Simulation summary

PBEsol run on CaMg5Se6 (C2/m), at 8 GPa finished: wavenumber of the lowest-lying optical phonon at the Brillouin zone centre (negative if imaginary) = 104.6 1/cm, ⟨ε∞⟩ = 6.635, n∞ (orientational average) = 2.576
MACE-MPA-0 (machine-learned potential) run on Ta₇V (Pmmm, #47) finished: wavenumber of the lowest-lying optical phonon at the Brillouin zone centre (negative if imaginary) = 57.09 1/cm
SOGGA run on HfZr₃ (Pmm2, #25) finished: wavenumber of the lowest-lying optical phonon at the Brillouin zone centre (negative if imaginary) = 69.47 1/cm
PET-MAD-S 1.6 (machine-learned potential) run on HfMoTi2N4 (Pmmm) finished: wavenumber of the lowest-lying optical phonon at the Brillouin zone centre (negative if imaginary) = -289.8 1/cm